Within r²SCAN, MoAl3 (space group Immm) is found to have a 450 nm reflectance of 52 %, a 550 nm reflectance of 52 %, a 633 nm reflectance of 49 % and a 650 nm reflectance of 48 %.
ZrPd2Pt5 (space group I4/mmm) was studied in r²SCAN, where its 450 nm reflectance equals 55 %, its 550 nm reflectance equals 65 %, its 633 nm reflectance equals 70 % and its 650 nm reflectance equals 70 %.
Within r²SCAN, Zr6AlSb2 (space group P-62m) is found to have a 450 nm reflectance of 45 %, a 550 nm reflectance of 46 %, a 633 nm reflectance of 60 % and a 650 nm reflectance of 60 %.
Ca4PdGe (space group C2/c) was studied in r²SCAN, where its 450 nm reflectance equals 46 %, its 550 nm reflectance equals 51 %, its 633 nm reflectance equals 54 % and its 650 nm reflectance equals 54 %.
CaIrZnGe (space group R3m) was studied in r²SCAN, where its 450 nm reflectance equals 49 %, its 550 nm reflectance equals 51 %, its 633 nm reflectance equals 58 % and its 650 nm reflectance equals 58 %.
LaHfB4 (space group P6/mmm) was studied in r²SCAN, where its 450 nm reflectance equals 48 %, its 550 nm reflectance equals 51 %, its 633 nm reflectance equals 48 % and its 650 nm reflectance equals 47 %.
PdSe (space group R3m) was studied in r²SCAN, where its 450 nm reflectance equals 56 %, its 550 nm reflectance equals 56 %, its 633 nm reflectance equals 60 % and its 650 nm reflectance equals 61 %.
Ca2PdGe (space group P21/m) was studied in r²SCAN, where its 450 nm reflectance equals 38 %, its 550 nm reflectance equals 48 %, its 633 nm reflectance equals 55 % and its 650 nm reflectance equals 56 %.